Calculated properties

[GGA-PBEsol] Rb3TeO3F3 [R3], on the lattice of Cs3TeO3F3: G_VRH = 9.59 GPa, Young's modulus (Voigt–Reuss–Hill average) = 23.73 GPa, c11 = 33.48 GPa, c12 = 11.50 GPa, c13 = 9.79 GPa
[MACE-MPA-0+D3(BJ) (machine-learned potential)] TiSnPtSe6 (titanium tin platinum selenide) [Cm, #8]: G_VRH = 17.54 GPa, Young's modulus (Voigt–Reuss–Hill average) = 45.62 GPa, Poisson's ratio from the Hill-averaged bulk and shear moduli = 0.300